Crystal & Symmetry & Method & Result \\
\hline
Rb3Mg2CdF9 & P-3m1 & r2SCAN + SOC & spin splitting ΔEVB 0.00 meV; linear-in-k valence-band spin-splitting parameter 0.00 eV Å; conduction-band spin splitting 0.00 meV; conduction-band spin-splitting constant α 0.00 eV Å \\
KLaFe(CN)6 & P-31c & r2SCAN + SOC & spin splitting ΔEVB 0.00 meV; linear-in-k valence-band spin-splitting parameter 0.00 eV Å; conduction-band spin splitting 0.00 meV; conduction-band spin-splitting constant α 0.00 eV Å \\
C12H15N3O & P-1 & r2SCAN + SOC & spin splitting ΔEVB 0.00 meV; linear-in-k valence-band spin-splitting parameter 0.00 eV Å; conduction-band spin splitting 0.00 meV; conduction-band spin-splitting constant α 0.00 eV Å \\
Nb2Ir2InBi & I-42d & r2SCAN + SOC & spin splitting ΔEVB 0.00 meV; linear-in-k valence-band spin-splitting parameter 0.09 eV Å; conduction-band spin splitting 0.00 meV \\